Q: What does r²SCAN give for LaTeO4F in C2/m?
A: The unit cell volume (Z = 4) is 520.8 Å³.

Task: estimate the GGA-PBEsol result for TiW2B4 in Immm.
Answer: unit cell volume (Z = 2) 132.0 Å³

Q: What does HSE06 give for LiAgGeO3 in P212121?
A: The unit cell volume (24 atoms) is 301.9 Å³.

Task: estimate the HSE06 result for KRbLaYS4 in P2/m.
Answer: unit cell volume (8 atoms) 227.7 Å³ and volume per atom 28.46 Å³